C15 EuPd2; r²SCAN; states at the Fermi level per eV per atom of its element (Eu 5d): 0.28; states at the Fermi level per eV per atom of its element (Eu 4f): 0.78; states at the Fermi level per eV per atom of its element (Pd 4d): 0.24
SrRhSi2 (P21/m, no. 11); r²SCAN; states at the Fermi level per eV per atom of its element (Sr 4d): 0.30; states at the Fermi level per eV per atom of its element (Rh 4d): 0.41; states at the Fermi level per eV per atom of its element (Si 3p): 0.26
C7H6N2S (P21/m, no. 11); r2SCAN+rVV10; electron density of states mass: 11 m_e; effective density of conduction states at 300 K: 8.6e+20 per cm³; distance to the next conduction band: 0.00 eV; hole mass: 5.3 m_e; hole density of states mass: 8.8 m_e; effective density of valence states at 300 K: 6.6e+20 per cm³
La2AuSn8 (P4/mmm, no. 123); r²SCAN; reflectance (450 nm): 65 %; reflectance (550 nm): 72 %; reflectance (633 nm): 76 %; reflectance (650 nm): 76 %
C6H6NBr (P21/m, no. 11); r2SCAN+rVV10; bulk modulus: 11 GPa
La6Ge3TeSe2 (C2/m, no. 12); r2SCAN+rVV10; mean Bader charge (La): 1.59 e; mean Bader charge (Ge): -1.83 e; mean Bader charge (Te): -1.29 e; mean Bader charge (Se): -1.38 e
LuCo3B2(11-20) (P6/mmm, no. 191), terminated by half a layer of Co, with LuCoB2 beneath; r²SCAN; work function: 4.21 eV
RhIn6 (P4/mmm, no. 123); HSE06 (remark: doubtful: it includes the strain energy of another functional's geometry); energy of formation: -0.17 eV/atom